Computed values

Li7Zn5Ge3 [P3m1] by r2SCAN, from the optical spectrum => free-carrier plasma energy 3.46 eV
CaNbO3 [No. 74] by r2SCAN, from the optical spectrum => free-carrier plasma energy 4.22 eV